lanthanum tantalum oxynitride (Fmmm), positive charge carriers (holes) by r²SCAN with spin–orbit coupling (remark: The undoped crystal's own electrons and holes change the coefficient by 10 μV/K or more up to 10¹⁹ per cm³ at 900 K, and the second set's often at heavier doping and lower temperature too. Those values hang on the gap, and on giving electrons and holes the same relaxation time. r2SCAN usually makes a gap too narrow. HSE06 gives these bands a gap of 1.60 eV) → Seebeck coefficient at 900 K (doping 1e+18 per cm³) 230 μV/K, Seebeck coefficient at 900 K (doping 1e+19 per cm³) 539 μV/K, Seebeck coefficient at 900 K (doping 1e+20 per cm³) 353 μV/K, Seebeck coefficient at 900 K (doping 1e+21 per cm³) 168 μV/K
Bi2 In1 O6 Y1 (P2_1/c), n-type conduction by r²SCAN with spin–orbit coupling → Seebeck coefficient at 900 K (doping 1e+18 per cm³) -743 μV/K, Seebeck coefficient at 900 K (doping 1e+19 per cm³) -545 μV/K, Seebeck coefficient at 900 K (doping 1e+20 per cm³) -347 μV/K, Seebeck coefficient at 900 K (doping 1e+21 per cm³) -158 μV/K
Ca1 La1 N1 S1 (R3m), positive charge carriers (holes) by r²SCAN with spin–orbit coupling → Seebeck coefficient at 900 K (doping 1e+18 per cm³) 882 μV/K, Seebeck coefficient at 900 K (doping 1e+19 per cm³) 683 μV/K, Seebeck coefficient at 900 K (doping 1e+20 per cm³) 485 μV/K, Seebeck coefficient at 900 K (doping 1e+21 per cm³) 288 μV/K
As1 Bi1 Ca2 O6 (Cmc2_1), positive charge carriers (holes) by r²SCAN with spin–orbit coupling (remark: The holes are so heavy that they may hop rather than move in bands, which the calculation assumes) → Seebeck coefficient at 900 K (doping 1e+18 per cm³) 799 μV/K, Seebeck coefficient at 900 K (doping 1e+19 per cm³) 601 μV/K, Seebeck coefficient at 900 K (doping 1e+20 per cm³) 402 μV/K, Seebeck coefficient at 900 K (doping 1e+21 per cm³) 197 μV/K
As1 Bi3 O7 (R3m), positive charge carriers (holes) by HSE06 with spin–orbit coupling → Seebeck coefficient at 900 K (doping 1e+18 per cm³) 806 μV/K, Seebeck coefficient at 900 K (doping 1e+19 per cm³) 607 μV/K, Seebeck coefficient at 900 K (doping 1e+20 per cm³) 409 μV/K, Seebeck coefficient at 900 K (doping 1e+21 per cm³) 211 μV/K
Ag1 F6 Mg1 Rh1 (P-31c), n-type conduction by r²SCAN with spin–orbit coupling (remark: The electrons are so heavy that they may hop rather than move in bands, which the calculation assumes) → Seebeck coefficient at 900 K (doping 1e+18 per cm³) -861 μV/K, Seebeck coefficient at 900 K (doping 1e+19 per cm³) -662 μV/K, Seebeck coefficient at 900 K (doping 1e+20 per cm³) -464 μV/K, Seebeck coefficient at 900 K (doping 1e+21 per cm³) -264 μV/K
Mg2InPN4 (Pmn21), electrons by r²SCAN with spin–orbit coupling → Seebeck coefficient at 900 K (doping 1e+18 per cm³) -486 μV/K, Seebeck coefficient at 900 K (doping 1e+19 per cm³) -292 μV/K, Seebeck coefficient at 900 K (doping 1e+20 per cm³) -122 μV/K
LaScGeO5 (C2/c), holes by HSE06 with spin–orbit coupling → Seebeck coefficient at 900 K (doping 1e+18 per cm³) 863 μV/K, Seebeck coefficient at 900 K (doping 1e+19 per cm³) 664 μV/K, Seebeck coefficient at 900 K (doping 1e+20 per cm³) 466 μV/K, Seebeck coefficient at 900 K (doping 1e+21 per cm³) 271 μV/K